* trigonal molybdenum sulfoselenide [P-3m1]: PET-MAD-S 1.6+D3(BJ) (machine-learned potential) unit cell volume (12 atoms) 229.2 Å³
* monoclinic ruthenium diselenide [C2/m]: r2SCAN+D3(BJ) unit cell volume 242.3 Å³, number of atoms in the cell 12
* trigonal Mo2CrS2Se4 [P3m1]: LDA (remark: not the ground state; doubtful) unit cell volume 167.0 Å³, number of formula units Z 1, volume per atom 18.55 Å³
* CaZnGa2 [R-3m]: AM05 unit cell volume (hexagonal axes) 245.8 Å³, number of formula units Z 3
* cubic caesium chloride [F-43m]: GGA-PBE volume of the conventional unit cell (Z = 4) 476.8 Å³
* orthorhombic Sn2CTe6 [C222]: GGA-PBEsol unit cell volume (Z = 2) 754.4 Å³
* monoclinic WMoSi4 [C2/m]: GGA-PBE cell volume V 163.2 Å³, number of formula units Z 2
* rhombohedral SrHgO2 [R-3m]: SG4 cell volume (hexagonal axes) 242.6 Å³, number of atoms in the cell 12
* cubic KMoO3 [Pm-3m]: r²SCAN unit-cell volume (Z = 1) 60.10 Å³
* hexagonal indium(II) sulfide [P-6m2]: PBE+D3(BJ) unit cell volume (8 atoms) 209.8 Å³
* Cu3Al [Pmmm]: r²SCAN unit-cell volume (4 atoms) 48.56 Å³, volume per atom 12.14 Å³
* zinc blende ZnS: LDA unit cell volume 151.7 Å³, number of formula units Z 4